Compound; Symmetry; Functional; Wavenumber of the highest-lying longitudinal polar phonon [cm⁻¹]
octalithium plumbate; #148; DFT-r2SCAN; 730
NiP2TeO8; P-1; r2SCAN+U and HSE06; 1275